Calculated properties

Task: estimate the r2SCAN meta-GGA result for ZrTiZnN (Cmcm).
Answer: unit-cell volume (16 atoms) 223.0 Å³

Task: estimate the r2SCAN meta-GGA result for HgCdSe2 (R3m).
Answer: unit-cell volume (hexagonal axes) 700.9 Å³, number of formula units Z 6 and volume per atom 29.20 Å³

Q: What does DFT (PBE) give for CrSi₂ (P6₄22)?
A: The unit-cell volume is 107.0 Å³ and the number of atoms in the cell is 9.

Task: estimate the r2SCAN+rVV10 result for Ca4LaY3Se8 (R-3m).
Answer: unit-cell volume (hexagonal axes, Z = 3) 1203 Å³

Task: estimate the EAM (force field) result for TiWMoAl (F4̄3m).
Answer: unit-cell volume (16 atoms) 271.4 Å³

Task: estimate the r2SCAN+rVV10 result for MnBrCl (P2₁/c).
Answer: unit-cell volume (12 atoms) 295.7 Å³

Q: What does PBE0 give for Mg₅B₆O₁₄ (P1̄)?
A: The unit-cell volume (Z = 1) is 246.0 Å³.

Q: What does rev-vdW-DF2 give for WRh₇ (Fm3̄m)?
A: The unit-cell volume is 445.7 Å³, the number of atoms in the cell is 32 and the volume per atom is 13.93 Å³.

Q: What does MS2 give for TaPt₃ (P2₁/m)?
A: The unit-cell volume (16 atoms) is 244.2 Å³.

Q: What does DFT (PBE) give for SiO2 (P6222)?
A: The unit-cell volume (Z = 3) is 126.1 Å³.

Q: What does PET-OMAD-S (machine-learned potential) give for TiCr₃Al₂C₂ (P3m1)?
A: The unit-cell volume is 91.28 Å³ and the number of formula units Z is 1.

Task: estimate the DFT (PBEsol) result for Co₄PdPt₃ (Cm).
Answer: unit-cell volume (Z = 2) 206.0 Å³

Task: estimate the MS-PBEl result for Ta₂RuCN₂ (Pm).
Answer: unit-cell volume 68.63 Å³ and number of atoms in the cell 6

Q: What does MACE-MPA-0 (machine-learned potential) give for In₄Al₃Sb₇ (R3m)?
A: The unit-cell volume (hexagonal axes) is 1401 Å³ and the number of atoms in the cell is 42.

Task: estimate the DFT (PBEsol) result for MgZnSSe (R3m).
Answer: unit-cell volume (hexagonal axes, 12 atoms) 270.3 Å³ and volume per atom 22.52 Å³

Q: What does HSE06+D3 give for NaBiS2 (R-3m)?
A: The unit-cell volume (hexagonal axes) is 269.2 Å³ and the number of atoms in the cell is 12.